Calculated properties

| formula | symmetry | method | remark | result |
|---|---|---|---|---|
| CaTlSbBr2Cl4 | C2, no. 5 | PET-MAD-S 1.6 (machine-learned potential) | - | volume of the unit cell 620.6 Å³; number of formula units Z 2 |
| CTe2 | Pbcn | HSE06+D3 | - | volume of the conventional unit cell (12 atoms) 463.9 Å³ |
| PbGe2 | P3m1 | r2SCAN meta-GGA | - | conventional cell volume 340.4 Å³; number of formula units Z 4; volume per atom 28.36 Å³ |
| Pb3Ti4SnW4O24 | P1, no. 1 | r2SCAN meta-GGA | - | volume of the unit cell 447.1 Å³; number of atoms in the cell 36; volume per atom 12.42 Å³ |
| HfZr2Pt3Ga3 | Amm2, no. 38 | r2SCAN meta-GGA | - | unit-cell volume 314.9 Å³; number of formula units Z 2 |
| SrMg2PAs | Cm, no. 8 | MS1 | - | unit cell volume 243.6 Å³; number of formula units Z 2 |
| CaPdCd2 | Pnma | r2SCAN meta-GGA | - | cell volume V (16 atoms) 357.4 Å³ |
| cinnabar-type CdTe | - | r2SCAN meta-GGA | - | cell volume (6 atoms) 188.8 Å³; volume per atom 31.46 Å³ |
| Y2MnIr4As3 | P-4m2 | r2SCAN meta-GGA | not the ground state; doubtful | unit cell volume 175.7 Å³; number of formula units Z 1 |
| Au2CuSn4 | R-3m | HSE06 hybrid DFT | - | volume of the unit cell (hexagonal axes) 478.9 Å³; number of atoms in the cell 21 |
| Fe7Ni5 | Cmmm, no. 65 | r2SCAN meta-GGA | - | cell volume V (Z = 2) 274.1 Å³ |
| MgHgO2 | P3m1 | SevenNet-l3i5 (machine-learned potential) | - | volume of the conventional unit cell 61.07 Å³; number of formula units Z 1 |
| CoFe7 | Fm-3m, no. 225 | HSE06 hybrid DFT | doubtful | volume of the unit cell (32 atoms) 404.4 Å³ |
| CS2 | Pnma, no. 62 | rev-vdW-DF2 | - | volume of the unit cell 304.1 Å³; number of formula units Z 4 |
| Sr3PtAg3 | C2/m | r2SCAN meta-GGA | - | unit cell volume 802.2 Å³; number of formula units Z 4 |
| CaCuOSe | P4/nmm, no. 129 | PBEsol+D3(BJ) | - | cell volume (8 atoms) 146.6 Å³; volume per atom 18.33 Å³ |